Cd4SSeTe2 (P3m1) by MACE-MPA-0 (machine-learned potential) → frequency of the lowest Γ-point optical mode (negative values denote imaginary frequencies) 23.25 cm^-1
ThCr2Si2-type BaNi2As2 by HISS → DOS near EF (about ±0.2 eV) 0.522 states/eV per atom